At the r²SCAN level, Sc5Gd3O12 (Ia-3d, #230) shows an average electron effective mass of 1.10 m_e.
According to r²SCAN, SrCaZnF6 (P-31c) has an average electron effective mass of 0.57 m_e.